First-principles data

Nb4CuGe3 (I4/mcm) | DFT (r2SCAN) | magnetic moment: 0.00 μ_B/atom